First-principles data

Calculations on tetragonal RhCo<sub>2</sub>ScB [P4/mmm] with r2SCAN yield a convex hull distance ΔE<sub>hull</sub> of 118 meV/atom, a cohesive energy (E<sub>coh</sub>) of 5.48 eV atom⁻¹, a total density of states (TDOS) at E<sub>F</sub> of 0.31 per eV per atom, a bare Sommerfeld coefficient of 3.65 mJ/(mol K²) and a crystal density of 7.45 g/cm^3.

With r2SCAN, we obtain for SrZrPt2 [P4/mmm] a convex hull distance ΔE<sub>hull</sub> of 67 meV/atom, a cohesive energy (E<sub>coh</sub>) of 5.70 eV atom⁻¹, a total density of states (TDOS) at E<sub>F</sub> of 0.51 per eV per atom, a bare Sommerfeld coefficient of 4.84 mJ/(mol K²), a crystal density of 10.84 g/cm^3 and an E<sub>form</sub> (SOC) of -0.954 eV atom⁻¹.

Calculations on Ag2Ni2RhO6 [C2/m] with r2SCAN+U yield a convex hull distance ΔE<sub>hull</sub> of 65 meV/atom, a total density of states (TDOS) at E<sub>F</sub> of 0.31 per eV per atom, a bare Sommerfeld coefficient of 7.9 mJ/(mol K²) and a crystal density of 6.36 g/cm^3.

With r2SCAN, we obtain for monoclinic Sc<sub>4</sub>BBr<sub>5</sub> [C2/m] a convex hull distance ΔE<sub>hull</sub> of 0.0 meV/atom, a cohesive energy (E<sub>coh</sub>) of 4.46 eV atom⁻¹, a total density of states (TDOS) at E<sub>F</sub> of 0.44 per eV per atom, a bare Sommerfeld coefficient of 10.3 mJ/(mol K²) and a crystal density of 4.16 g/cm^3.

With r2SCAN, we obtain for hexagonal Ga<sub>3</sub>Hf<sub>4</sub> [P6/mmm] a convex hull distance ΔE<sub>hull</sub> of 57 meV/atom, a cohesive energy (E<sub>coh</sub>) of 5.35 eV atom⁻¹, a total density of states (TDOS) at E<sub>F</sub> of 0.28 per eV per atom, a bare Sommerfeld coefficient of 4.55 mJ/(mol K²), a crystal density of 11.87 g/cm^3 and an E<sub>form</sub> (SOC) of -0.494 eV atom⁻¹.

With r2SCAN, we obtain for monoclinic AlMg<sub>6</sub>Sr<sub>2</sub> [C2/m] a convex hull distance ΔE<sub>hull</sub> of 65 meV/atom, a cohesive energy (E<sub>coh</sub>) of 1.99 eV atom⁻¹, a total density of states (TDOS) at E<sub>F</sub> of 0.44 per eV per atom, a bare Sommerfeld coefficient of 9.36 mJ/(mol K²) and a crystal density of 2.31 g/cm^3.

With r2SCAN+rVV10, we obtain for orthorhombic Bi<sub>3</sub>In<sub>3</sub>Sr<sub>2</sub> [Pmmm] a convex hull distance ΔE<sub>hull</sub> of 72 meV/atom, a cohesive energy (E<sub>coh</sub>) of 2.93 eV atom⁻¹, a total density of states (TDOS) at E<sub>F</sub> of 0.37 per eV per atom, a bare Sommerfeld coefficient of 7.04 mJ/(mol K²), a crystal density of 7.92 g/cm^3 and an E<sub>form</sub> (SOC) of -0.507 eV atom⁻¹.

With r2SCAN, we obtain for orthorhombic Sn<sub>5</sub>AsP<sub>4</sub> [Immm] a convex hull distance ΔE<sub>hull</sub> of 52 meV/atom, a cohesive energy (E<sub>coh</sub>) of 3.28 eV atom⁻¹, a total density of states (TDOS) at E<sub>F</sub> of 0.30 per eV per atom, a bare Sommerfeld coefficient of 7.2 mJ/(mol K²), a crystal density of 6.02 g/cm^3 and an E<sub>form</sub> (SOC) of 0.001 eV atom⁻¹.

Calculations on tetragonal Ta<sub>3</sub>Te<sub>2</sub> [I4/mmm] with r2SCAN+rVV10 yield a convex hull distance ΔE<sub>hull</sub> of 16 meV/atom, a cohesive energy (E<sub>coh</sub>) of 6.29 eV atom⁻¹, a total density of states (TDOS) at E<sub>F</sub> of 0.45 per eV per atom, a bare Sommerfeld coefficient of 5.35 mJ/(mol K²), a crystal density of 11.86 g/cm^3 and an E<sub>form</sub> (SOC) of -0.290 eV atom⁻¹.

With r2SCAN, we obtain for tetragonal PtPd<sub>3</sub>La<sub>2</sub>Ge<sub>4</sub> [P-4m2] a convex hull distance ΔE<sub>hull</sub> of 27 meV/atom, a cohesive energy (E<sub>coh</sub>) of 5.05 eV atom⁻¹, a total density of states (TDOS) at E<sub>F</sub> of 0.56 per eV per atom, a bare Sommerfeld coefficient of 13.1 mJ/(mol K²), a crystal density of 9.23 g/cm^3 and an E<sub>form</sub> (SOC) of -0.906 eV atom⁻¹.

Calculations on orthorhombic Zn<sub>4</sub>Ag<sub>2</sub>Mn [Cmmm] with r2SCAN yield a convex hull distance ΔE<sub>hull</sub> of 62 meV/atom, a cohesive energy (E<sub>coh</sub>) of 2.13 eV atom⁻¹, a total density of states (TDOS) at E<sub>F</sub> of 0.34 per eV per atom, a bare Sommerfeld coefficient of 5.60 mJ/(mol K²) and a crystal density of 8.26 g/cm^3.

Calculations on tetragonal CoFe<sub>3</sub>V<sub>4</sub> [P4/mmm] with r2SCAN yield a convex hull distance ΔE<sub>hull</sub> of 80 meV/atom, a cohesive energy (E<sub>coh</sub>) of 4.74 eV atom⁻¹, a total density of states (TDOS) at E<sub>F</sub> of 0.73 per eV per atom, a bare Sommerfeld coefficient of 13.68 mJ/(mol K²) and a crystal density of 7.22 g/cm^3.